[MACE-MPA-0 (machine-learned potential)] Fe₂Co₃Ge (space group P3̄m1, no. 164), uniaxial [0001] strain of -3%, laterally clamped: minimum optical phonon frequency ω_min at the Γ point (imaginary modes negative) = 145.5 cm^-1
[r²SCAN] orthorhombic-I HfO₂: average electron effective mass = 1.30 m₀
[r2SCAN with HSE06 band edges] AgMg2GaS4 (space group I-42m), Al on Mg's site, in the growth that favours it most (remark: further charges may be stable): formation energy at the VBM for charge state +1 = -1.45 eV, formation energy at the VBM for charge state -1 = 5.48 eV
[r²SCAN] Ca₉B₂C₄Cl₈ (space group Cmcm, no. 63): boron 2p occupation number per atom = 2.5, carbon 2p occupation number per atom = 4.0, occupied C 2p band center relative to the valence band maximum = -1.65 eV, chlorine 3p occupation number per atom = 5.8, occupied Cl 3p band center relative to the valence band maximum = -5.18 eV
[r²SCAN] CsHgCdF₆ (space group C2/m, no. 12): V_zz at the Cs nucleus = -9.02 ×10²¹ V/m², η of the EFG at Cs = 0.05, size of the Cs NMR quadrupolar coupling C_Q = 0.748 MHz, highest Cs NQR frequency = 0.160 MHz
[r2SCAN+D3(BJ)] AcF₂I (space group P3̄m1, no. 164): minimum optical phonon frequency ω_min at the Γ point (imaginary modes negative) = 34.58 cm^-1
[r2SCAN+rVV10] Cs2AsSe2 (space group P21/c): atomic volume = 40.4 A^3/atom
[HSE06 + SOC] SrAg2SnSe2S2 (space group C2), holes: S at carrier concentration 1e+18 cm⁻³ and T = 600 K = 472 μV/K, S at carrier concentration 1e+19 cm⁻³ and T = 600 K = 277 μV/K, S at carrier concentration 1e+20 cm⁻³ and T = 600 K = 110 μV/K
[r2SCAN+rVV10] Cs₂PdI₂Cl₄ (space group I4/mmm, no. 139): shear modulus μ = 10.8 GPa, Young's modulus E = 27.5 GPa, lateral contraction ratio ν = 0.27, calculated density = 4.43 g/cm3, bulk modulus = 19.9 GPa, universal anisotropy index A^U = 1.9
[r2SCAN+rVV10] Cs₅AuPoO₂ (space group P4/mmm, no. 123): DOS effective mass m_d* of the conduction band = 1.2 m₀, electron effective density of states (Nc) at room temperature = 3.2e+19 per cm³, energy separation to the next conduction band = 1.10 eV, m_h = 2.3 m₀, density of states effective mass of holes = 6.8 m₀, N_v at room temperature = 4.4e+20 per cm³
[r²SCAN] SnTa₄Se₈ (space group P6₃/mmc, no. 194): Fermi-level density of states = 0.29 per eV per atom
[HSE] Rb3LaPu2S6 (space group C2/m): calculated band gap = 2.15 eV
[r2SCAN with the gap of HSE06, with independent particles] Ba₃Mn₂O₈ (space group R3̄m, no. 166): imaginary refractive index k of the film at 365 nm = 0.00, 365 nm refractive index (RI) of the film = 2.23
[r2SCAN+D3(BJ)] LaAu₂ZnGa₂ (space group P3̄m1, no. 164): ρ × λ parallel to the c axis = 16.96 10⁻¹⁶ Ω m²
[r2SCAN with HSE06's shift] amorphous Sb₂₄Si₁₃Te₆₃ (remark: a learned potential made the glass; this method failed a lab check: Tauc gap, between like materials): calculated E_g (Tauc) = 0.964 eV
[LDA] GeH₂ClI (space group Pna2₁, no. 33), P = 6 GPa: calculated band gap = 3.01 eV